DFT results

DFT (r2SCAN) predicts that InPt9Sn2 (space group P4/mmm, #123) has a formation energy from the elements of -0.42 eV/atom.
MACE-MPA-0 (machine-learned potential) predicts that O6PbSnSr2 (space group C2/m, #12) has a bulk modulus of 127 GPa.
r²SCAN+rVV10 predicts that BrMgSbSr (space group R-3m, #166) has an energy above hull (E_hull) of 23 meV/atom, an E_coh per atom of 3.48 eV/atom, a mass density of 4.10 g/cm³ and an energy of formation including the spin-orbit interaction of -1.467 eV/atom.
DFT (r2SCAN) gives silver dithionate (space group P2_1/c, #14) a stiffness coefficient c44 of 7.2 GPa, a stiffness coefficient c55 of 5.5 GPa, a stiffness coefficient c66 of 4.4 GPa, a stiffness coefficient c15 of 2.1 GPa, a stiffness coefficient c25 of 3.6 GPa and a stiffness coefficient c35 of -1.0 GPa.
hybrid DFT (HSE06) predicts that V4Cr (space group I4/m) has a softest optical mode frequency at q = 0 (negative if unstable) of 193.7 cm⁻¹.
DFT (r2SCAN) predicts that TmAlSi (space group Cmcm) has a stiffness coefficient c44 of 64.6 GPa, a stiffness coefficient c55 of 56.7 GPa and a stiffness coefficient c66 of 97.8 GPa.
DFT (r2SCAN) gives CoMn2Te4 (space group C2/m) a distance between the nearest cobalt and tellurium atoms of 2.69 Å and a distance between the nearest manganese and tellurium atoms of 2.75 Å.
DFT (r2SCAN) gives AsO3Y (space group R3m, #160) a powder d_eff of 2.07 pm/V, a d_max for E(2ω) ∥ E(ω) of 2.70 pm/V and a Miller's rule coefficient Δ of 0.187 pm/V.
DFT (r2SCAN) gives ordered PbZr0.75Ti0.25O3 (space group I4mm, #107) a max. electronic part of the linear EO coefficient r of 1.25 pm/V.
the RPA on formation and cohesion (on r²SCAN's orbitals) predicts that Cu4InY (space group Cmmm, #65) has a cohesive energy E_coh from ACFDT-RPA of 3.52 eV/atom.
HSE06+BSE gives thiourea (space group P2_1/c, #14) (at 2 GPa) a ground-state direct-exciton binding energy of 2.058 eV and a BSE refractive index at 589 nm of 1.857. Experimentally, CH4N2S (P21/c) at ambient pressure has a refractive index of 1.685 (at 589 nm, middle principal value, 298 K).
DFT (r2SCAN) predicts that AlInMgY (space group Pmmm, #47) has an EFG V_zz (In) of 10.8 ×10²¹ V/m², an EFG asymmetry parameter η at the In site of 0.78, a modulus of the indium nuclear quadrupole coupling e²Qq/h of 203 MHz, a highest nuclear quadrupole resonance frequency of indium of 32.0 MHz, an EFG V_zz (Al) of 2.36 ×10²¹ V/m² and an EFG asymmetry parameter η at the Al site of 0.83.
r²SCANh predicts that tetragonal BaO2 (space group I4/mmm) has a formation energy from the elements of -2.08 eV/atom. As measured, BaO2 (I4/mmm) has a formation enthalpy of -151.9 kcal/mol (single crystal, 298 K).
r²SCAN+rVV10 gives the trigonal Sb2Te(0001)/monoclinic In2Ge2O7(010) interface a shortest film–substrate distance of 2.16 Å and a potential step due to the interface dipole of -0.81 eV.
r²SCAN+rVV10 with HSE06 band edges gives cubic TiC(100) on top of orthorhombic Te2SO7(010) (remark: this method failed a lab check: a barrier's change between two metals on one substrate) an electron barrier height of 0.383 eV and a hole barrier height of 4.44 eV.
r²SCAN with HSE06 band edges predicts that the nitrogen self-interstitial (N_i) in CN4Si2 (space group Aea2, #41) has a (+/0) donor level above the valence band of 1.58 eV, a (+/0) donor level below the conduction band of 4.20 eV, a (0/−) acceptor level above the valence band of 2.31 eV, a (0/−) acceptor level below the conduction band of 3.46 eV, a (−/2−) double acceptor level above the valence band of 3.43 eV and a (−/2−) double acceptor level below the conduction band of 2.34 eV.